Computed values

We ran r²SCAN on monoclinic gallium sesquisulfide (space group Cc) (at 600 K) and found that its phonon frequency below which 50% of the heat is carried is 44 1/cm and its phonon frequency below which 90% of the heat is carried is 92 1/cm.